Calculated properties

1. zircon-type TbAsO4, electrons as charge carriers: DFT-HSE06 Seebeck coefficient at 300 K (doping 1e+18 per cm³) -390 μV/K, Seebeck coefficient at 300 K (doping 1e+19 per cm³) -200 μV/K, Seebeck coefficient at 300 K (doping 1e+20 per cm³) -62 μV/K
2. tungstenite (WS2) (space group P6_3/mmc, hexagonal), Si-on-W substitution: r2SCAN+rVV10 with HSE06 band edges zero phonon line (hole capture at charge -2) 0.88 eV, relaxation energy (hole capture at charge -2) 0.04 eV, emission peak if radiative (hole capture at charge -2) 0.84 eV, emission width at 300 K (hole capture at charge -2) 0.11 eV
3. Sr2LaUO6 (space group P21/c): r2SCAN+U electron mass (at 16° from c) 1.8 m_e, electron mass (along b) 2.5 m_e, electron mass (at 16° from the normal to the bc plane) 2.8 m_e
4. melt-quenched amorphous Si–B–O (29.1 at.% Si, 5.1 at.% B and 65.8 at.% O): DFT-r2SCAN (remark: a learned potential made the glass) static dielectric constant 3.577
5. BaY2O4 (space group Cmcm, orthorhombic), for T = 300 K: DFT-r2SCAN cubic forces at classical thermal displacements percent of harmonic 15, four phonon percent of heat carrying phonons scattering 6, tunnelling percent of conductivity 5
6. C11H11ClNO5Re (space group Pc, monoclinic): r2SCAN+rVV10 energy above hull 249 meV/atom, cohesive energy 5.02 eV/atom, density 2.38 g/cm³, formation energy with spin-orbit coupling -0.390 eV/atom
7. AcPtSn2 (space group Cmcm, orthorhombic): DFT-r2SCAN electrons per atom (filled shells, Sn 5s) 1.3, band centre from the Fermi level (filled shells, Sn 5s) -7.87 eV, electrons per atom (filled shells, Sn 5p) 2.7, band centre from the Fermi level (filled shells, Sn 5p) -3.24 eV
8. double perovskite K2NaAlH6: r2SCAN+rVV10 density 1.74 g/cm³, energy above competing phases -38 meV/atom, cohesive energy 2.43 eV/atom
9. V5O12 (space group C2, monoclinic): r2SCAN+U Curie Weiss temperature -13 K
10. CoNi3Si8 (space group Pm-3m, cubic), neutral missing Si atom, μ_Si at the Si-rich limit: DFT-r2SCAN unrelaxed formation energy 1.48 eV, change of net moment 0.0 μB
11. wurtzite InSb (space group P6_3mc, hexagonal): rev-vdW-DF2 calculated band gap 0.00 eV; vs measured: InSb (cubic, F-43m): band gap = 0.18 eV (300 K)
12. Cs3ScPu2Te6 (space group C2/m, monoclinic): r2SCAN+rVV10 field gradient Vzz (Sc) 0.26 ×10²¹ V/m², field gradient's asymmetry (Sc) 0.36, quadrupole coupling size (Sc) 1.37 MHz, highest NQR line (Sc) 0.289 MHz
13. HfTeO5 (space group C2/c, monoclinic): DFT-r2SCAN rms displacement at 298 K (O, a) 0.084 Å, rms displacement at 298 K (O, b) 0.081 Å, rms displacement at 298 K (O, c) 0.088 Å
14. C20H28NiS6 (space group P-1, triclinic): r2SCAN+rVV10 mean Bader basin volume (Ni) 13.4 Å³, mean Bader basin volume (C) 9.3 Å³, mean Bader basin volume (H) 6.7 Å³, mean Bader basin volume (S) 25.2 Å³
15. chalcopyrite CuAlTe2, Te antisite on the Al site: r2SCAN+rVV10 with HSE06 band edges unpaired electrons (charge +1) 0.00, unpaired electrons (charge 0) 1, unpaired electrons (charge -1) 0.00, unpaired electrons (charge -2) 1, unpaired electrons (charge -3) 0.00
16. Rb2CuAs (space group Cmcm, orthorhombic): r2SCAN+rVV10 energy above hull 0.0 meV/atom, cohesive energy 2.63 eV/atom, density 4.25 g/cm³
17. HfZr3S8 (space group R-3m, rhombohedral): r2SCAN+rVV10 isochoric specific heat at 298 K 0.381 J/(g K)
18. Sr2CaSnSe4 (space group P2/m, monoclinic): r2SCAN+rVV10 rms displacement along one axis at 298 K (Sr) 0.099 Å, rms displacement along one axis at 298 K (Ca) 0.103 Å, rms displacement along one axis at 298 K (Sn) 0.125 Å, rms displacement along one axis at 298 K (Se) 0.100 Å
19. CdTi2C (space group R-3m, rhombohedral): DFT (LDA) reflectance at 589 nm 48.16 %, refractive index at 589 nm 2.799, extinction coefficient at 589 nm 2.676, refractive index at 193 nm 1.043, extinction coefficient at 193 nm 2.147
20. LaPt2Au10 (space group Fmmm, orthorhombic): DFT-r2SCAN resistivity times mean free path along worst axis 25.7 ×10⁻¹⁶ Ω m²
21. UCdNAs (space group R-3m, rhombohedral): PET-OMat-S (machine-learned potential) lowest optical phonon at the zone centre (negative if imaginary) 35.94 cm⁻¹
22. IrSb2 (space group P21/c): DFT-r2SCAN mean longitudinal polar phonon 24 meV
23. Rb2Si2S5 (space group C2/c, monoclinic): r2SCAN+rVV10 volume 27.3 Å³/atom
24. Hf3Ta5C6N3 (0001) (space group P-31m, trigonal): DFT-r2SCAN surface energy 1.28 J/m2